Computed values

Ni2CuSi (Fm-3m) was studied in r²SCAN, where its total magnetic moment equals 0.00 μB per formula unit.
Within BEEF-vdW, CaCu5-type lanthanum pentanickel is found to have a magnetic moment of 1.5 μB/formula unit.
Within r²SCAN, Hf6IrGa2 (P-62m) is found to have a net moment per formula unit of 0.00 μB.
Rb7Sc15S18 (R-3) was studied in GGA-PBEsol, where its total magnetic moment equals 0.00 μB/formula unit.
Within r2SCAN+rVV10, vanadinite (Pb5V3O12Cl) is found to have a magnetic moment per formula unit of 0.00 μB.
Ba2TeSe (R-3m) was studied in r2SCAN+rVV10, where its net moment equals 0.00 μB/formula unit.
TbNi2Sb2 (P4/nmm) was studied in r²SCAN (remark: 4f moments left out), where its net magnetic moment equals 0.00 μB per formula unit.
Within r²SCAN, MgHgV3O8 (P63mc) (remark: another spin order may be lower) is found to have a net magnetic moment of 3.00 μB/formula unit.